Computed values

Cu3TaTe3S [R3m, no. 160] (600 K) was studied in r2SCAN+rVV10, where its 50% thermal conductivity accumulation frequency at 100 nm grain size equals 41 cm-1 and its 90% thermal conductivity accumulation frequency at 100 nm grain size equals 62 cm-1.
Within r2SCAN+rVV10, Cu2NpI6 [C2/m, no. 12] is found to have a μ_0M of 0.10 T and a spin polarization at the Fermi level of 78 %.
Rb3UPu2S6 [C2/m, no. 12] was studied in r2SCAN+rVV10, where its distance to the convex hull equals 0.0 meV atom⁻¹, its atomization energy per atom equals 4.76 eV/atom and its density ρ equals 5.72 g/cc.
Sc2Ru3Zn [R-3m, no. 166] was studied in r2SCAN meta-GGA, where its real part of the dielectric function at 633 nm equals -7.8 and its imaginary relative permittivity (2nk) at 633 nm equals 27.
Within r2SCAN with spin–orbit coupling, Ti3Fe2Rh [P4/mmm, no. 123] is found to have a spin magnetization of 0.12 T.
CaMgBi [I4/mmm, no. 139] was studied in r2SCAN+rVV10, where its shear modulus of elasticity equals 28.9 GPa, its Young's modulus E equals 70.7 GPa, its Poisson ratio (ν) equals 0.22, its density ρ equals 5.43 g/cc, its incompressibility K equals 42.7 GPa and its Ranganathan–Ostoja-Starzewski anisotropy index equals 0.41.
In6PSb5 [C222, no. 21] (+6.75% shear, axes [100] and [010]) was studied in GGA-PBEsol, where its lowest zone-center optical phonon frequency (negative if imaginary) equals 35.99 cm-1.
Within r2SCAN meta-GGA, BaMg4Au2 [P42/mnm, no. 136] (remark: metallic, and in good metals electrons carry most of the heat) is found to have a K/G of 2.23, a longitudinal acoustic velocity of 3.59 km s⁻¹, a v_t of 1.90 km s⁻¹, a v_m of 2.13 km s⁻¹, a Debye temp. of 220 K and a minimal lattice thermal conductivity (k_min) of 0.50 W/m·K.